When ordered Cd0.75Zn0.25S0.75Se0.25 [P3m1, no. 156] is calculated with LDA, the cell volume V (8 atoms) is 189.9 Å³ and the volume per atom is 23.74 Å³.

When Mn3O [P4/nmm, no. 129] is calculated with r²SCAN, the cell volume V is 98.80 Å³ and the number of atoms in the cell is 8.

We ran r²SCAN on manganese mononitride [P6_3/mmc, no. 194] and found that its cell volume V (Z = 2) is 42.92 Å³.

We ran MACE-MPA-0 (machine-learned potential) on ReMo2O9 [P-3m1, no. 164] and found that its cell volume V is 168.6 Å³ and its number of atoms in the cell is 12.

When TiTa2Mo [P4/mmm] is calculated with GGA-PBEsol, the cell volume V is 66.63 Å³ and the number of atoms in the cell is 4.

When Si5Ge3 [P-43m, no. 215] is calculated with GGA-PBE, the cell volume V is 173.4 Å³, the number of formula units Z is 1 and the volume per atom is 21.68 Å³.

We ran HSE on Nb6VPt [Pm-3] and found that its cell volume V (8 atoms) is 136.3 Å³.

We ran LDA on TlSbSeTe [Pmm2, no. 25] and found that its cell volume V is 337.8 Å³ and its number of formula units Z is 3.

We ran r²SCAN on Zn2Co3O8 [P4_332, no. 212] and found that its cell volume V is 524.7 Å³ and its number of formula units Z is 4.

When Fe2CoPt3 [P2/m] is calculated with HSE, the cell volume V (6 atoms) is 84.96 Å³.

We ran r²SCAN on Li5Fe3N4 [Cmmm, no. 65] and found that its cell volume V is 237.6 Å³ and its number of formula units Z is 2.

When Mn2FeNi9 [Cmmm, no. 65] is calculated with MACE-MPA-0 (machine-learned potential), the cell volume V (24 atoms) is 272.1 Å³ and the volume per atom is 11.34 Å³.

When Ta2MoN3 [P-6] is calculated with GGA-PBE, the cell volume V (Z = 1) is 68.23 Å³.

When ZrSn2C3 [Imm2] is calculated with GGA-PBEsol, the cell volume V (Z = 2) is 193.2 Å³ and the volume per atom is 16.10 Å³.

When Rb2SeBr4 [I4/mmm, no. 139] is calculated with r²SCAN, the cell volume V is 538.6 Å³, the number of atoms in the cell is 14 and the volume per atom is 38.47 Å³.

We ran PET-MAD-S 1.6 (machine-learned potential) on Zr5Mo [P4/mmm, no. 123] and found that its cell volume V is 132.8 Å³ and its number of atoms in the cell is 6.

When titanium(IV) selenide [P6_3mc, no. 186] is calculated with LDA, the cell volume V (6 atoms) is 123.7 Å³ and the volume per atom is 20.61 Å³.

We ran GGA-PBEsol on rock-salt GeSe [Fm-3m] and found that its cell volume V is 172.1 Å³, its number of formula units Z is 4 and its volume per atom is 21.51 Å³.

When Nb2CP [P6_3/mmc, no. 194] is calculated with r²SCAN, the cell volume V (8 atoms) is 109.2 Å³.

When Zr2Al [Fddd, no. 70] is calculated with GGA-PBE, the cell volume V is 494.9 Å³ and the number of atoms in the cell is 24.

When HfZr2PbO8 [I-42m] is calculated with AM05, the cell volume V is 276.5 Å³ and the number of formula units Z is 2.

When VSnSe4 [P3m1, no. 156] is calculated with PBE+D3(BJ), the cell volume V (Z = 1) is 135.7 Å³ and the volume per atom is 22.61 Å³.

When Ga3Al3N4As2 [Pmm2, no. 25] is calculated with GGA-PBEsol, the cell volume V is 169.4 Å³ and the number of formula units Z is 1.

When Ca3MgB16O28 [Pm] is calculated with r²SCAN, the cell volume V is 386.9 Å³ and the number of atoms in the cell is 48.

We ran r²SCAN on diboron trioxide [I4/mcm, no. 140] and found that its cell volume V is 434.8 Å³ and its number of formula units Z is 8.

When La3Pd2Al9 [Immm] is calculated with r²SCAN, the cell volume V (28 atoms) is 571.8 Å³.

When In3GaTe4 [Cmcm, no. 63] is calculated with SevenNet-0 (machine-learned potential), the cell volume V is 1048 Å³, the number of formula units Z is 4 and the volume per atom is 32.76 Å³.

We ran GGA-PBEsol on Ba3La2S6 [I4/mmm, no. 139] and found that its cell volume V is 712.3 Å³ and its number of formula units Z is 2.

When AuGaAl2Sb4 [Cm, no. 8] is calculated with GGA-PBE, the cell volume V (Z = 2) is 482.9 Å³.

We ran r²SCAN on Fe2InCrSe6 [P2_1/m, no. 11] and found that its cell volume V is 490.2 Å³ and its number of atoms in the cell is 20.

When MgAsTe2Br [C2/m] is calculated with MACE-MPA-0 (machine-learned potential), the cell volume V (20 atoms) is 662.0 Å³ and the volume per atom is 33.10 Å³.

When PdCu2Ag6 [Immm, no. 71] is calculated with GGA-PBEsol, the cell volume V (Z = 2) is 275.6 Å³.